Simulation summary

We ran r2SCAN on Au4BiPb [F-43m] and found that its energy of formation is -0.03 eV/atom.
We ran PBE on Ru2GeSi [P4/mmm] and found that its energy of formation is -0.42 eV/atom.
We ran r2SCAN on La5Pb3As [P63/mcm] and found that its energy of formation is -1.05 eV/atom.
We ran RPBE on ZnCSe3 [R-3c] and found that its energy of formation is 0.26 eV/atom.
We ran r2SCAN on TiTa2C3 [I4/mmm] and found that its energy of formation is -0.90 eV/atom.
When NaScO2 [Fd-3m] is calculated with r2SCAN, the energy of formation is -3.10 eV/atom.
We ran r2SCAN on anti-ReO3-type Na3N and found that its energy of formation is 0.20 eV/atom.
In experiments on CaSO4 (Cmcm), the formation enthalpy is -1434.5 kJ/mol (298 K, anhydrous). We ran r2SCAN on CaSO4 [I41/a] and found that its energy of formation is -2.34 eV/atom.
When CuIn3Ir2S8 [Imm2] is calculated with r2SCAN, the energy of formation is -0.62 eV/atom.
We ran r2SCAN on YNbO4 [I41/amd] and found that its energy of formation is -3.34 eV/atom.
We ran r2SCAN+U on NaSrTiRuO6 [P-1] and found that its energy of formation is -2.47 eV/atom.
We ran r2SCAN on LaRh4Al6 [P-6m2] and found that its energy of formation is -0.85 eV/atom.
When CaMgBiSb [P4/nmm] is calculated with r2SCAN+rVV10, the energy of formation is -0.73 eV/atom.
We ran r2SCAN+rVV10 on GdSAt [Pmmn] and found that its energy of formation is -1.91 eV/atom.
When ThTiBr4Cl4 [C2] is calculated with r2SCAN+rVV10, the energy of formation is -1.87 eV/atom.
We ran r2SCAN on OsBe2 [P-62m] and found that its energy of formation is -0.33 eV/atom.
We ran r2SCAN on Ni2RhPt2 [I4mm] and found that its energy of formation is -0.08 eV/atom.
We ran r2SCAN on YPd2Be3 [Amm2] and found that its energy of formation is -0.51 eV/atom.
When FeB2O4 [I-42d] is calculated with r2SCAN+U, the energy of formation is -2.35 eV/atom.
When NiRuAl [P3m1] is calculated with PBEsol, the energy of formation is -0.16 eV/atom.
When PdPtI4 [P21] is calculated with HSE06+D3, the energy of formation is -0.25 eV/atom.
We ran PBEsol on Mg2Ni5In3 [R-3m] and found that its energy of formation is -0.19 eV/atom.
We ran r2SCAN on Li4Mg4Sn3 [P-3m1] and found that its energy of formation is -0.33 eV/atom.
When Co2V2O7 [Fdd2] is calculated with r2SCAN+U, the energy of formation is -1.99 eV/atom.